Computed values

We ran r²SCAN on ScW$_2$Al$_4$ (I4/mmm, #139) and found that its density ρ is 7.49 g cm⁻³, its signed distance to the hull of all other phases (positive above) is 18 meV per atom, its crystal binding energy relative to isolated atoms is 5.20 eV per atom and its Fermi-level density of states is 0.41 per eV per atom.